La2BiTe3 (lanthanum bismuth telluride) (P-4m2)
functional: r²SCAN+rVV10
formation energy: -1.6 eV per atom

Co2PdGeSi2 (P4/mmm)
functional: DFT-PBEsol
formation energy: -0.3 eV per atom